ordered InSe0.5S0.5 (Pmn2_1, no. 31) was studied in LDA (remark: doubtful: it relaxed to a cell whose proportions differ from the given one's by over 8%), where its unit cell volume (8 atoms) equals 189.7 Å³.

Within RPBE, SiWO4 (Cmmm, no. 65) is found to have a volume of the unit cell (Z = 2) of 117.1 Å³ and a volume per atom of 9.755 Å³.

BaSr2SnO (P4/mmm, no. 123) was studied in MACE-MPA-0 (machine-learned potential), where its unit cell volume equals 148.2 Å³ and its number of atoms in the cell equals 5.

Within PBEsol, Nb4Mn (I4/m) is found to have a unit-cell volume of 161.0 Å³ and a number of atoms in the cell of 10.

Within r2SCAN+D3(BJ), ICl3 (P-1, no. 2) is found to have a cell volume V of 238.6 Å³ and a number of formula units Z of 2.

PbCdSn2SeS3 (Cm, no. 8) was studied in PBEsol, where its volume of the conventional unit cell equals 384.2 Å³, its number of atoms in the cell equals 16 and its volume per atom equals 24.01 Å³.

BiSeI (Pnma, no. 62) was studied in HSE06+D3, where its unit cell volume (Z = 4) equals 366.1 Å³.

Within rVV10, PdV2Te6 (C2/m) is found to have a unit cell volume (Z = 2) of 479.0 Å³.